When magnesium thioaluminate (#111) is calculated with MACE-MPA-0 (machine-learned potential), the volume of the conventional unit cell (Z = 1) is 154.3 Å³.
When BaZnSbTe4 (#6) is calculated with r2SCAN, the volume of the conventional unit cell is 2396 Å³ and the number of atoms in the cell is 70.
We ran r2SCAN on YIrGa2 (P63/mmc) and found that its volume of the conventional unit cell (Z = 2) is 150.3 Å³.
We ran PBEsol on Hf4C3Si (P63/mmc) and found that its volume of the conventional unit cell is 219.7 Å³, its number of atoms in the cell is 16 and its volume per atom is 13.73 Å³.